Ni2RuS4 [#74] by r2SCAN => plasma frequency 2.48 eV, root-mean-square Fermi velocity 2.64 ×10⁵ m/s, ρλ 22.7 ×10⁻¹⁶ Ω m², lowest free-carrier plasma energy 2.22 eV, ω_p,max 2.68 eV, ρλ product along the best axis 18.1 ×10⁻¹⁶ Ω m²
CSeTi2 [#160] by r2SCAN => plasma frequency 2.05 eV, root-mean-square Fermi velocity 3.53 ×10⁵ m/s, ρλ 42.8 ×10⁻¹⁶ Ω m², lowest free-carrier plasma energy 1.70 eV, ω_p,max 2.21 eV, ρλ product along the best axis 37.2 ×10⁻¹⁶ Ω m²
AsCa2PPt2 [#26] by r2SCAN => plasma frequency 0.71 eV, root-mean-square Fermi velocity 2.30 ×10⁵ m/s, ρλ 233 ×10⁻¹⁶ Ω m², lowest free-carrier plasma energy 0.69 eV, ω_p,max 0.74 eV, ρλ product along the best axis 216 ×10⁻¹⁶ Ω m²
BaGe2Rh2 [#139] by r2SCAN => plasma frequency 3.15 eV, root-mean-square Fermi velocity 6.05 ×10⁵ m/s, ρλ 31.2 ×10⁻¹⁶ Ω m², lowest free-carrier plasma energy 2.72 eV, ω_p,max 3.88 eV, ρλ product along the best axis 24.2 ×10⁻¹⁶ Ω m²
CuSc3Si2 [#62] by r2SCAN => plasma frequency 1.87 eV, root-mean-square Fermi velocity 2.09 ×10⁵ m/s, ρλ 31.1 ×10⁻¹⁶ Ω m², lowest free-carrier plasma energy 1.78 eV, ω_p,max 1.93 eV, ρλ product along the best axis 26.8 ×10⁻¹⁶ Ω m²
URuGa [P-62m] by r2SCAN => plasma frequency 2.47 eV, root-mean-square Fermi velocity 2.16 ×10⁵ m/s, ρλ 20.2 ×10⁻¹⁶ Ω m², lowest free-carrier plasma energy 2.43 eV, ω_p,max 2.55 eV, ρλ product along the best axis 16.3 ×10⁻¹⁶ Ω m²
γ-Ni31Si12 by r2SCAN => plasma frequency 1.89 eV, root-mean-square Fermi velocity 1.62 ×10⁵ m/s, ρλ 23.8 ×10⁻¹⁶ Ω m², lowest free-carrier plasma energy 1.70 eV, ω_p,max 1.98 eV, ρλ product along the best axis 21.6 ×10⁻¹⁶ Ω m²
Ag3AuIn2 [#65] by r2SCAN => plasma frequency 8.21 eV, root-mean-square Fermi velocity 12.9 ×10⁵ m/s, ρλ 9.73 ×10⁻¹⁶ Ω m², lowest free-carrier plasma energy 7.85 eV, ω_p,max 8.60 eV, ρλ product along the best axis 9.08 ×10⁻¹⁶ Ω m²
Sc8Sn [#139] by r2SCAN => plasma frequency 1.74 eV, root-mean-square Fermi velocity 1.51 ×10⁵ m/s, ρλ 27.1 ×10⁻¹⁶ Ω m², lowest free-carrier plasma energy 1.72 eV, ω_p,max 1.78 eV, ρλ product along the best axis 23.3 ×10⁻¹⁶ Ω m²
SiSr2Zn [#11] by r2SCAN => plasma frequency 0.58 eV, root-mean-square Fermi velocity 2.03 ×10⁵ m/s, ρλ 359 ×10⁻¹⁶ Ω m², lowest free-carrier plasma energy 0.37 eV, ω_p,max 0.70 eV, ρλ product along the best axis 262 ×10⁻¹⁶ Ω m²
Al4Cu3La2Pd [#115] by r2SCAN => plasma frequency 4.35 eV, root-mean-square Fermi velocity 4.37 ×10⁵ m/s, ρλ 12.3 ×10⁻¹⁶ Ω m², lowest free-carrier plasma energy 3.49 eV, ω_p,max 4.73 eV, ρλ product along the best axis 10.4 ×10⁻¹⁶ Ω m²
La2OScY [#123] by r2SCAN+rVV10 => plasma frequency 3.69 eV, root-mean-square Fermi velocity 4.09 ×10⁵ m/s, ρλ 15.6 ×10⁻¹⁶ Ω m², lowest free-carrier plasma energy 3.67 eV, ω_p,max 3.70 eV, ρλ product along the best axis 15.0 ×10⁻¹⁶ Ω m²
LaRhSi2Tc [#119] by r2SCAN => plasma frequency 3.59 eV, root-mean-square Fermi velocity 4.47 ×10⁵ m/s, ρλ 17.9 ×10⁻¹⁶ Ω m², lowest free-carrier plasma energy 2.83 eV, ω_p,max 4.76 eV, ρλ product along the best axis 10.7 ×10⁻¹⁶ Ω m²
Nb6Zn7 [#166] by r2SCAN => plasma frequency 2.28 eV, root-mean-square Fermi velocity 3.14 ×10⁵ m/s, ρλ 32.4 ×10⁻¹⁶ Ω m², lowest free-carrier plasma energy 2.02 eV, ω_p,max 2.73 eV, ρλ product along the best axis 25.0 ×10⁻¹⁶ Ω m²
Sr2Rh12Si7 [P-6] by r2SCAN => plasma frequency 2.06 eV, root-mean-square Fermi velocity 2.28 ×10⁵ m/s, ρλ 28.8 ×10⁻¹⁶ Ω m², lowest free-carrier plasma energy 1.75 eV, ω_p,max 2.56 eV, ρλ product along the best axis 17.6 ×10⁻¹⁶ Ω m²
Al3CuSn2Y3 [#189] by r2SCAN => plasma frequency 3.64 eV, root-mean-square Fermi velocity 5.49 ×10⁵ m/s, ρλ 21.1 ×10⁻¹⁶ Ω m², lowest free-carrier plasma energy 3.26 eV, ω_p,max 3.81 eV, ρλ product along the best axis 19.2 ×10⁻¹⁶ Ω m²
NiSc2Si [#38] by r2SCAN => plasma frequency 3.36 eV, root-mean-square Fermi velocity 3.80 ×10⁵ m/s, ρλ 17.4 ×10⁻¹⁶ Ω m², lowest free-carrier plasma energy 1.34 eV, ω_p,max 5.25 eV, ρλ product along the best axis 7.62 ×10⁻¹⁶ Ω m²
Cu2GeSiY [#107] by r2SCAN => plasma frequency 4.82 eV, root-mean-square Fermi velocity 7.81 ×10⁵ m/s, ρλ 17.4 ×10⁻¹⁶ Ω m², lowest free-carrier plasma energy 4.57 eV, ω_p,max 4.94 eV, ρλ product along the best axis 16.3 ×10⁻¹⁶ Ω m²
Ga3Mg2Zn2 [#12] by r2SCAN => plasma frequency 7.95 eV, root-mean-square Fermi velocity 11.7 ×10⁵ m/s, ρλ 9.53 ×10⁻¹⁶ Ω m², lowest free-carrier plasma energy 5.81 eV, ω_p,max 8.91 eV, ρλ product along the best axis 7.70 ×10⁻¹⁶ Ω m²
B2PdRh2 [#9] by r2SCAN => plasma frequency 3.48 eV, root-mean-square Fermi velocity 4.16 ×10⁵ m/s, ρλ 18.6 ×10⁻¹⁶ Ω m², lowest free-carrier plasma energy 3.16 eV, ω_p,max 3.77 eV, ρλ product along the best axis 14.8 ×10⁻¹⁶ Ω m²
RhSnTh [#189] by r2SCAN => plasma frequency 2.15 eV, root-mean-square Fermi velocity 4.22 ×10⁵ m/s, ρλ 48.3 ×10⁻¹⁶ Ω m², lowest free-carrier plasma energy 1.64 eV, ω_p,max 2.91 eV, ρλ product along the best axis 26.5 ×10⁻¹⁶ Ω m²
NiRh3Sr2 [#166] by r2SCAN => plasma frequency 3.51 eV, root-mean-square Fermi velocity 3.25 ×10⁵ m/s, ρλ 15.0 ×10⁻¹⁶ Ω m², lowest free-carrier plasma energy 2.56 eV, ω_p,max 3.90 eV, ρλ product along the best axis 13.2 ×10⁻¹⁶ Ω m²
Sr2Ni16Al [R3m] by r2SCAN => plasma frequency 2.81 eV, root-mean-square Fermi velocity 1.98 ×10⁵ m/s, ρλ 18.2 ×10⁻¹⁶ Ω m², lowest free-carrier plasma energy 2.59 eV, ω_p,max 2.91 eV, ρλ product along the best axis 16.6 ×10⁻¹⁶ Ω m²
Fe2Ni [Cmcm] by r2SCAN => plasma frequency 6.52 eV, root-mean-square Fermi velocity 6.93 ×10⁵ m/s, ρλ 10.0 ×10⁻¹⁶ Ω m², lowest free-carrier plasma energy 6.35 eV, ω_p,max 6.66 eV, ρλ product along the best axis 9.72 ×10⁻¹⁶ Ω m²